First-principles data

BCoFe in Fmmm, orthorhombic by r²SCAN -> spin polarisation at Fermi level -59 %
Ba5Ga2Si2 in Ima2, orthorhombic by r²SCAN -> spin polarisation at Fermi level 39 %
SrCaPd in P21/m by r2SCAN+rVV10 -> spin polarisation at Fermi level 1 %
ordered Hf0.5Ti0.5Nb3 in Cmmm, orthorhombic by r²SCAN -> spin polarisation at Fermi level 9 %
NbTe4Zr in P2/m, monoclinic by r2SCAN+rVV10 -> spin polarisation at Fermi level 14 %